Computed values

Calculations on PuNi4 [C2/m] with r²SCAN yield a mean Bader basin volume V_Bader of Pu of 18.5 Å³ and a mean Bader basin volume V_Bader of Ni of 12.3 Å³. Calculations on tetragonal Hf1 Ir4 Mg1 Zn2 [P4/mmm] with r²SCAN yield a real part of the dielectric function at 633 nm of 6.0 and an ε_2 at 633 nm of 18. With r²SCAN, we obtain for monoclinic Mg11 Rh1 Sr1 [C2/m] a formation energy per atom of -0.12 eV per atom. With DD-RSH-CAM, we obtain for the Ruᵢ defect in monoclinic As₂Se₃ a 0–0 transition energy for electron capture starting from charge state +2 of 1.21 eV, a Franck–Condon relaxation energy on electron trapping by the +2 charge state of 0.23 eV, an average phonon energy ⟨ħω⟩ for electron trapping at a defect of charge +2 of 12 meV, a Huang–Rhys factor (lower bound) for electron capture in the +2 charge state of 19.3, a classical CC-diagram barrier to nonradiative electron trapping by a defect of charge +2 of 1.04 eV and a luminescence band maximum for radiative capture of an electron by the defect with charge +2 of 0.98 eV. Calculations on tetragonal Cs4 Np1 S4 [I-42m] with r2SCAN+rVV10 yield a Np spin moment magnitude (with SOC) of 2.64 μB. With r²SCAN, we obtain for orthorhombic ordered AlAs₀.₄Sb₀.₆ [Imm2] a lowest zone-center optical phonon frequency (negative if imaginary) of 61.34 1/cm, a lattice thermal conductivity at 300 K, averaged over x, y and z of 38.70 W m⁻¹ K⁻¹ and an average lattice thermal conductivity of the isotopically pure crystal at 300 K of 39.70 W m⁻¹ K⁻¹. With r²SCAN, we obtain for orthorhombic Ca1 In5 [Cmmm] a 5s-projected electron count per In site in the occupied bands of 1.3, a normalized first moment of the occupied In 5s projected density of states about E_F of -4.89 eV, a 5p-projected electron count per In site in the occupied bands of 2.0 and a normalized first moment of the occupied In 5p projected density of states about E_F of -3.22 eV. With r²SCAN, we obtain for tetragonal Sc2 Te1 [I4/mmm] a lattice constant a of 4.112 Å and a unit cell dimension c of 16.07 Å.